Calculated properties

r2SCAN + SOC gives n-type carriers in orthorhombic yttrium indate (YInO3) (space group Pnma, No. 62) a Seebeck coefficient at 600 K and a carrier concentration of 1e+18 cm⁻³ of -464 μV/K, a Seebeck coefficient at 600 K and a carrier concentration of 1e+19 cm⁻³ of -270 μV/K and a Seebeck coefficient at 600 K and a carrier concentration of 1e+20 cm⁻³ of -104 μV/K. HSEsol gives rhombohedral Ca2Ir3Sn (space group R-3m, No. 166) a computed band gap of 0.00 eV. DFT (r2SCAN) gives monoclinic Ca3MgCu2 (space group C2/m, No. 12) a worst-axis resistivity scaling figure of merit ρ_0 × λ of 22.0 ×10⁻¹⁶ Ω m². DFT (r2SCAN) gives rhombohedral RhPd4 (space group R-3m, No. 166) a bulk modulus K of 190 GPa. r2SCAN+rVV10 predicts that Tl3Mg2NpSe6 (space group C2/m) has an effective hole mass along the crystallographic c axis of 0.75 m_0, an effective mass of holes in the b direction of 1.7 m_0 and a m_h* (⊥ bc plane) of 1.7 m_0. DFT (r2SCAN) gives tetragonal CaAl2SiO4(OH)4 (space group I41/a, No. 88) (at 300 K) a volumetric specific heat at constant volume of 2.72 MJ/(m³ K). DFT (r2SCAN) gives monoclinic Y4NiRh (space group C2/c, No. 15) an average net Bader charge per Y atom of 1.23 e, an average net Bader charge per Ni atom of -2.12 e and an average net Bader charge per Rh atom of -2.80 e. BEEF-vdW predicts that tetragonal Re2Pd5Cu (space group I4/mmm, No. 139) has a density of states within about 0.4 eV of the Fermi energy of 1.154 states/eV per atom, a spin polarization near the Fermi level of -6.09 % and a maximum site-projected spin moment of 1.517 μ_B. r2SCAN+U gives monoclinic LiNiF4 (space group C2/m, No. 12) a lithium electric field gradient (V_zz) of -0.045 ×10²¹ V/m², a Li quadrupolar asymmetry parameter η_Q of 0.47, a Li quadrupolar coupling constant C_Q (absolute value) of 0.044 MHz, a max. NQR freq. (Li) of 0.023 MHz, a nickel electric field gradient (V_zz) of -7.57 ×10²¹ V/m² and a Ni quadrupolar asymmetry parameter η_Q of 0.30. r2SCAN + SOC gives hole carriers in monoclinic In2Te2S (space group C2/m, No. 12) a Seebeck coefficient at 600 K and a carrier concentration of 1e+18 cm⁻³ of 589 μV/K, a Seebeck coefficient at 600 K and a carrier concentration of 1e+19 cm⁻³ of 392 μV/K, a Seebeck coefficient at 600 K and a carrier concentration of 1e+20 cm⁻³ of 203 μV/K and a Seebeck coefficient at 600 K and a carrier concentration of 1e+21 cm⁻³ of 66 μV/K. DFT (r2SCAN) predicts that orthorhombic Dy3Tl5 (space group Cmcm, No. 63) has a worst-axis resistivity scaling figure of merit ρ_0 × λ of 25.9 ×10⁻¹⁶ Ω m². DFT (r2SCAN) predicts that tetragonal SrIr2Si2 (space group I4/mmm, No. 139) has a density of states at the Fermi level with spin-orbit coupling of 0.24 per eV per atom. SCAN predicts that OsTlO3 (space group R-3) (remark: doubtful: the gap is so narrow that the bands may be crossed or inverted) has a computed band gap of 0.06 eV. DFT (r2SCAN) gives orthorhombic Cu5Au (space group Amm2, No. 38) an Im ε_inter at ħω = 0.5 eV of 68, an Im ε_inter at ħω = 0.75 eV of 18, an Im ε_inter at ħω = 1 eV of 6.6, an Im ε_inter at ħω = 1.25 eV of 4.1, an Im ε_inter at ħω = 1.5 eV of 5.7 and an Im ε_inter at ħω = 2 eV of 13. DFT (r2SCAN) predicts that NiRh5Se8 (space group F-43m) has a V/N of 19.2 Å³ per atom. DFT (r2SCAN) predicts that Ca2MgPtO6 (space group P21/c) (at 600 K) has a cubic anharmonicity of the forces at classical thermal amplitudes as a percentage of the harmonic term of 22, a percent of heat-carrying phonon scattering due to four-phonon processes of 12 and a percent of lattice heat conduction due to interband phonon tunneling of 20.